First-principles data

We ran r2SCAN+rVV10 on CoNiRu4 (P4/mmm) and found that its electronic DOS in a window of about ±0.2 eV centered on the Fermi energy is 1.120 states/eV per atom.
When ordered In0.75Ga0.25P0.25Sb0.75 (Cm) is calculated with r2SCAN, the atomic volume is 30.9 A^3/atom.